DFT results

[r2SCAN+rVV10] BaYbCdSbP (Cmc2₁): average volume per atom = 28.9 A^3/atom
[DFT-r2SCAN] Ba₃Ge₅ (Cmcm): average volume per atom = 29.2 A^3/atom
[r2SCAN+rVV10] C11H15BF2 (P-1): average volume per atom = 8.2 A^3/atom
[r2SCAN+rVV10] Pt₈Au (P3̄m1): average volume per atom = 15.3 A^3/atom
[PET-OMat-S (machine-learned potential)] SrNiCuAu (Pc), superlattice with a 2 + 2 repeat: average volume per atom = 21.3 A^3/atom
[PET-OMAD-S (machine-learned potential)] Mg3Zn3Se5Te (P3m1): average volume per atom = 25.2 A^3/atom
[PET-OMat-S (machine-learned potential)] Nb5Co (Cmmm): average volume per atom = 17.0 A^3/atom
[DFT-r2SCAN] Rb2SnO3 (Cmcm): average volume per atom = 19.1 A^3/atom
[DFT-r2SCAN] rock salt InSe: average volume per atom = 25.2 A^3/atom
[DFT-HSE06] Ta₂NbMo₃ (P4/mmm): average volume per atom = 16.5 A^3/atom
[DFT-r2SCAN] Ag₂AuZn (I4/mmm): average volume per atom = 16.4 A^3/atom
[DFT-r2SCAN] PtSi2 (Cmce): average volume per atom = 15.5 A^3/atom